Calculated properties

Task: estimate the HSE06+SOC result for NaSrAs (sodium strontium arsenide) (P-62m).
Answer: intrinsic carrier concentration at 900 K 1.6e+15 cm^-3

Q: What does AM05 give for the Sc-Zn-Al compound Sc2ZnAl (P4/mmm) (remark: doubtful: it includes the strain energy of another functional's geometry)?
A: The enthalpy of formation is -0.42 eV per atom.

Task: estimate the PET-OMAD-S (machine-learned potential) result for MgZrCuAg (F-43m).
Answer: B0 99 GPa

Task: estimate the r2SCAN+rVV10 with HSE06 band edges result for the Sb2Te2Se/HfNBr vdW heterojunction (remark: this method failed a lab check: barrier for holes).
Answer: valence band lineup (HfNBr measured from Sb2Te2Se) -1.82 eV

Q: What does DFT (r2SCAN) give for CaMg(PO4)F (C2/c)?
A: The mean Bader effective charge QB of Ca is 1.67 e, the mean Bader effective charge QB of Mg is 1.78 e, the mean Bader effective charge QB of P is 3.87 e, the mean Bader effective charge QB of O is -1.61 e and the mean Bader effective charge QB of F is -0.89 e.

Q: What does DFT (r2SCAN) give for the Nb-Fe-Zn compound Nb2Fe3Zn (P63/mmc)?
A: The principal component of the electric field gradient at the zinc site is -2.76 ×10²¹ V/m², the ηQ(Zn) is 0.00, the Zn quadrupolar coupling constant CQ (absolute value) is 8.13 MHz and the highest zero-field quadrupole resonance frequency of the Zn nuclei is 2.44 MHz.

Task: estimate the r2SCAN+rVV10 with HSE06 band edges result for a Th_{Sr} center in Rb2SrThS4 (rubidium strontium thorium sulfide) (P2/m) (remark: further charges may be stable).
Answer: ZPL for capture of a valence-band hole (initial charge state +1) 2.55 eV, dFC (hole capture, initial charge state +1) 0.47 eV, average phonon energy for hole capture in charge state +1 27 meV, HR factor S, lower limit (h⁺ capture, charge state +1) 17.1, classical activation energy for non-radiative capture of a hole by the defect with charge +1 2.30 eV and vertical emission energy for radiative hole capture by the +1 state 2.08 eV

Task: estimate the r2SCAN+rVV10 result for rhombohedral TiNb3O6(10-11) on cubic SiGe(110).
Answer: ideal work of separation 1.67 J/m2, shortest distance across the interface 1.69 angstrom and interfacial dipole energy -1.15 eV

Q: What does DFT (r2SCAN) give for CuGeON (Pmc21)?
A: The wavenumber of the most intense infrared band is 740 cm⁻¹, the integrated molar absorption coefficient of the strongest IR band is 662 km/mol, the ΣI_IR is 2409 km/mol and the max. polar LO freq. is 951 cm⁻¹.

Task: estimate the DFT (PBEsol) result for the (111) face of Sc6In2O (scandium indium oxide) (Fm-3m) (20.5 Å thick layer).
Answer: work function 3.90 eV

Q: What does DFT (PBEsol) give for MgZnS2 (R3m) (-1.5% biaxial strain in the (0001) plane)?
A: The ΔE vs. the undeformed cell is 4.180 meV/atom and the half-trace of the in-plane stress tensor (compression negative) is -1.942 GPa.

Q: What does r2SCAN+D3(BJ) give for Cu2Br3Cl (Pm) (remark: doubtful)?
A: The min. optical phonon freq. at Γ (imag. as negative) is 47.60 cm⁻¹.

Task: estimate the PBEsol+SOC result for Li3Pb (Fm-3m).
Answer: superconducting pairing gap 0.077 meV, London magnetic penetration depth 49 nm, SC coherence length (ξ) 1300 nm, renormalized Sommerfeld coefficient γ0(1 + λep) 4.4 mJ/(K² mol of formula units), D(EF) including both spins 0.32 per eV per atom and Drude plasma energy 4.8 eV

Q: What does DFT (r2SCAN) give for the Ti-Pd-Sn compound TiPdSn (P63/mmc)?
A: The Ti 3d electron count per atom (filled states) is 2.9, the band center ε_3d − EF of occupied Ti states is -1.76 eV, the Pd 4d electron count per atom (filled states) is 9.3, the band center ε_4d − EF of occupied Pd states is -3.88 eV, the Sn 5s electron count per atom (filled states) is 1.4 and the band center ε_5s − EF of occupied Sn states is -8.40 eV.

Q: What does HSE06+SOC give for MgSe0.4375Te0.5625/InP0.5625Sb0.4375 on InAs(110)?
A: The valence band lineup (MgSe0.4375Te0.5625 measured from InP0.5625Sb0.4375) is -1.27 eV, the theoretical Eg(MgSe0.4375Te0.5625) is 2.85 eV and the theoretical Eg(InP0.5625Sb0.4375) is 0.540 eV.

Q: What does DFT (r2SCAN) give for Sr2AgN (Cmcm)?
A: The mean Bader effective charge QB of Sr is 1.36 e, the mean Bader effective charge QB of Ag is -0.77 e and the mean Bader effective charge QB of N is -1.95 e.

Q: What does HSE06+SOC give for SrSnTa2O7 (I-4m2)?
A: The σaa/τ at zero doping and T = 900 K is 0.0037 ×10¹⁸ per Ω m s.

Task: estimate the r2SCAN+rVV10 result for tetragonal Ba3In2O6(001) on tetragonal AlInP2(100) [zincblende (110)].
Answer: ideal work of separation 0.666 J/m2, shortest distance across the interface 1.79 angstrom and interfacial dipole energy -1.93 eV

Task: estimate the DFT (r2SCAN) result for Sr2Ag2Au (C2/m).
Answer: Sr 4d PDOS at EF (states/eV/Sr atom) 0.58, Ag 4d PDOS at EF (states/eV/Ag atom) 0.028 and Au 5d PDOS at EF (states/eV/Au atom) 0.044

Task: estimate the DFT (r2SCAN) result for the Ag-Au-Bi compound AgAuBi (P4/nmm).
Answer: principal component of the electric field gradient at the silver site 0.10 ×10²¹ V/m², ηQ(Ag) 0.00, principal component of the electric field gradient at the bismuth site -4.35 ×10²¹ V/m², ηQ(Bi) 0.00, Bi quadrupolar coupling constant CQ (absolute value) 44.4 MHz and highest zero-field quadrupole resonance frequency of the Bi nuclei 7.39 MHz

Q: What does r2SCAN+rVV10 give for Cu4HfTe4 (copper hafnium telluride) (I-42m)?
A: The rigidity modulus is 29.4 GPa, the modulus of elasticity is 75.8 GPa, the Poisson ratio (ν) is 0.29, the density ρ is 7.19 g/cc, the modulus of hydrostatic compression is 59.7 GPa and the universal elastic anisotropy index is 0.31.

Q: What does DFT (r2SCAN) give for Au4GeBi (F-43m)?
A: The ε2 at 0.5 eV excluding the intraband (Drude) term is 31, the ε2 at 0.75 eV excluding the intraband (Drude) term is 44, the ε2 at 1 eV excluding the intraband (Drude) term is 49, the ε2 at 1.25 eV excluding the intraband (Drude) term is 40, the ε2 at 1.5 eV excluding the intraband (Drude) term is 31 and the ε2 at 2 eV excluding the intraband (Drude) term is 21.

Task: estimate the HSE06+D3 result for MgTe (magnesium telluride) (R-3m) (uniaxial strain ∥ [11-20]: +2%, transverse dimensions constant).
Answer: theoretical Eg 2.78 eV
Experiment gives unstrained MgTe (phase not stated) a band gap of 3.5 eV (approximate).

Task: estimate the DFT (r2SCAN) result for M'-LuTaO4 (P2/c).
Answer: density ρ 9.77 g/cc, energy above the lowest-energy combination of other phases -64 meV/atom and cohesive energy (E_coh) 7.47 eV per atom
In experiments on LuTaO4 (phase not stated), the density is 9.75 g/cm³.

Task: estimate the r2SCAN+rVV10 result for PdPS (Pbcn).
Answer: energy above the hull (EAH) 0.0 meV/atom, cohesive energy (E_coh) 4.20 eV per atom and density ρ 5.18 g/cc
When it is measured, the density is 5.23 g/cm³ (PdPS type, 298 K, X-ray density).

Task: estimate the hybrid DFT (HSE06) result for Mg3Si4O10(O2) (Cc).
Answer: theoretical Eg 5.54 eV

Q: What does DFT (r2SCAN) give for Cd2Nb2O7 (cadmium niobium oxide) (Ima2) (remark: without LO-TO splitting)?
A: The highest optical phonon frequency at Γ is 895 cm⁻¹.

Task: estimate the r2SCAN with HSE06 band edges result for a Mg_{Na} center in NaCa2IO6 (P21/c) (in equilibrium with the host's decomposition products).
Answer: formation energy at the VBM for charge state +1 -1.53 eV

Q: What does DFT (r2SCAN) give for Cs2Cu5Se4 (cesium copper selenide) (Cmcm)?
A: The Cu 3d PDOS at EF (states/eV/Cu atom) is 0.35 and the Se 4p PDOS at EF (states/eV/Se atom) is 0.52.

Task: estimate the DFT (r2SCAN) result for the Nb-Mo-Ru compound Nb4Mo3Ru (Pmmm).
Answer: phonon cutoff energy 33 meV

Task: estimate the r2SCAN+rVV10 result for C16H26Cl2N4O4Pt (P-1).
Answer: electron band mass 4.10 mₑ

Q: What does PET-OMat-S (machine-learned potential) give for the (100) surface of AuAg2In (I4/mmm) (8.2 Å film)?
A: The specific surface energy is 0.79 J/m2.